Simulation summary

Calculations on Mo4Ti [R-3m, No. 166] with PET-OMAD-S (machine-learned potential) yield a cell volume V (hexagonal axes) of 228.9 Å³ and a number of atoms in the cell of 15.
With DFT-r2SCAN, we obtain for MnFe4IrSi2 [P-4m2] a cell volume V (8 atoms) of 94.64 Å³.
Calculations on ScPSe4 [C2/m] with r²SCAN+rVV10 yield a cell volume V of 619.0 Å³, a number of formula units Z of 4 and a volume per atom of 25.79 Å³.
With RPBE, we obtain for Ag5Sr [P6/mmm, No. 191] a cell volume V of 140.3 Å³, a number of atoms in the cell of 6 and a volume per atom of 23.39 Å³.
With DFT-PBEsol, we obtain for MoWO6 [Imma, No. 74] a cell volume V of 446.3 Å³, a number of formula units Z of 4 and a volume per atom of 13.95 Å³.
With r²SCAN+D3(BJ), we obtain for AlBa2O3Cl [P4/nmm, No. 129] a cell volume V of 237.6 Å³ and a number of atoms in the cell of 14.
With r²SCANh, we obtain for TaTiGaO6 [P4_2nm, No. 102] a cell volume V (18 atoms) of 190.6 Å³.
Calculations on Zr6VAs2 [P-62m] with DFT-r2SCAN yield a cell volume V of 179.9 Å³ and a number of formula units Z of 1.
Calculations on η-Sn4Au [Ccce, No. 68] with PET-OMAD-S (machine-learned potential) yield a cell volume V (Z = 4) of 496.0 Å³.
With DFT-r2SCAN, we obtain for Ir2Bi2O7 [Fd-3m, No. 227] a cell volume V of 1104 Å³ and a number of formula units Z of 8.
Calculations on BaTiO3 [Pm] with CHGNet 0.3.0 (machine-learned potential) yield a cell volume V of 67.92 Å³ and a number of atoms in the cell of 5.
With DFT-PBEsol, we obtain for BaCaTi2O6 [Pmm2] a cell volume V (10 atoms) of 122.4 Å³.
With DFT-r2SCAN, we obtain for MgSiSb2O8 [Amm2, No. 38] a cell volume V of 299.4 Å³ and a number of atoms in the cell of 24.
Calculations on Pd3Rh [I4/mmm, No. 139] with r²SCAN+rVV10 (remark: doubtful) yield a cell volume V of 116.0 Å³ and a number of formula units Z of 2.
With r²SCAN+rVV10, we obtain for C17H14NOP [P-1] a cell volume V (Z = 2) of 674.6 Å³.
Calculations on Nb2O5 [Pmma, No. 51] with DFT-r2SCAN yield a cell volume V (Z = 2) of 174.8 Å³ and a volume per atom of 12.48 Å³.
With SevenNet-0 (machine-learned potential), we obtain for Heusler GaFe2Ti a cell volume V of 197.5 Å³ and a number of formula units Z of 4.
Calculations on TiCaP2O8 [C2/m, No. 12] with MACE-MPA-0 (machine-learned potential) yield a cell volume V of 306.7 Å³, a number of formula units Z of 2 and a volume per atom of 12.78 Å³.
Calculations on double perovskite WNiBa2O6 with r²SCAN+rVV10 yield a cell volume V of 519.6 Å³ and a number of atoms in the cell of 40.
Calculations on AgYS2 [P-42_1m, No. 113] with DFT (LDA) yield a cell volume V of 163.3 Å³ and a number of formula units Z of 2.
Calculations on VNaN2 [P4_12_12, No. 92] with DFT-r2SCAN yield a cell volume V (Z = 4) of 218.6 Å³ and a volume per atom of 13.66 Å³.
Calculations on Na2MnSiSe4 [P-4] with DFT-PBEsol (remark: doubtful: it relaxed to a cell whose proportions differ from the given one's by over 8%) yield a cell volume V (Z = 1) of 203.6 Å³.
With DFT-PBEsol, we obtain for ZrWN [P4/nmm] a cell volume V (Z = 2) of 85.11 Å³ and a volume per atom of 14.18 Å³.
Calculations on Si2GeO6 [C2, No. 5] with DFT-r2SCAN yield a cell volume V (18 atoms) of 232.4 Å³ and a volume per atom of 12.91 Å³.